Simulation summary

orthorhombic magnesium silicide (MgSi) (Cmcm) by r²SCAN -> average QTAIM atomic volume of Mg 6.7 Å³, average QTAIM atomic volume of Si 30.5 Å³
La2NiPdP2 (P-6m2) by r²SCAN -> CIE L* 72, CIELAB a* -7, yellowness (b*) 9, C* (CIELAB color) 12
BaMgIrZn2 (P4/mmm) by r²SCAN -> computed E_gap with SO coupling 0.00 eV
monoclinic AgPdAs2O7 (C2) by r²SCAN -> θCW -80 K